Calculations on CuAl3Ga2O8 (Imm2) with HSE06 hybrid DFT yield a volume of the conventional unit cell of 270.2 Å³ and a number of atoms in the cell of 28. Calculations on orthorhombic Nb2Ta2CN3 (No. 65) with DFT (PBEsol) yield a cell volume (16 atoms) of 170.5 Å³. With DFT (PBEsol), we obtain for Pb4SSeTe2 (C2/m) a unit cell volume of 480.7 Å³ and a number of formula units Z of 2. Calculations on CTAS (Ca3Al3Si2TaO14) with r²SCAN-L yield a cell volume V (23 atoms) of 273.7 Å³. Calculations on orthorhombic CsErZnO3 (No. 63) with r2SCAN meta-GGA yield a volume of the conventional unit cell (Z = 4) of 426.0 Å³. With r2SCAN meta-GGA, we obtain for tetragonal CoB (No. 141) a unit-cell volume (Z = 8) of 122.7 Å³. With DFT (PBE), we obtain for hexagonal HfMn6Sn6 (No. 191) a cell volume V (13 atoms) of 225.8 Å³. Calculations on rhombohedral BaSrPdGa (No. 160) with r²SCAN+rVV10 yield a unit-cell volume (hexagonal axes, Z = 3) of 427.2 Å³. Calculations on Ca3Ag3As2P (P-62c) with PET-OMat-S+D3(BJ) (machine-learned potential) yield a volume of the unit cell (18 atoms) of 363.6 Å³ and a volume per atom of 20.20 Å³. Calculations on rhombohedral CsAsPo2 (No. 166) with r²SCAN+rVV10 yield a unit cell volume (hexagonal axes) of 454.0 Å³ and a number of formula units Z of 3. With r2SCAN meta-GGA, we obtain for hexagonal Y3Sc3RhSi2 (No. 189) a cell volume V of 203.6 Å³ and a number of atoms in the cell of 9. With optB88-vdW, we obtain for cubic Sc3NbO (No. 221) a cell volume (Z = 1) of 86.23 Å³ and a volume per atom of 17.25 Å³. With PET-OMAD-S (machine-learned potential), we obtain for BaGaGeH (P3m1) a unit cell volume of 82.34 Å³, a number of atoms in the cell of 4 and a volume per atom of 20.59 Å³. With LAK, we obtain for B1 KCl a cell volume of 241.9 Å³ and a number of atoms in the cell of 8. Calculations on orthorhombic Ni5F12 (No. 65) with r²SCAN+U yield a cell volume V of 377.4 Å³ and a number of formula units Z of 2. Calculations on Pb2BiInS5 (Cmc21) with r2SCAN meta-GGA yield a cell volume V of 917.3 Å³ and a number of atoms in the cell of 36.